First-principles data

| crystal | functional | remark | undoped Seebeck coefficient with scattering by density of states (900 K) [μV/K] |
|---|---|---|---|
| alpha-SnWO₄ | r2SCAN+SOC | The undoped crystal's own electrons and holes change the coefficient by 10 μV/K or more up to 10¹⁸ per cm³ at 900 K, and the second set's often at heavier doping and lower temperature too. Those values hang on the gap, and on giving electrons and holes the same relaxation time. r2SCAN usually makes a gap too narrow. HSE06 gives these bands a gap of 2.05 eV | -595 |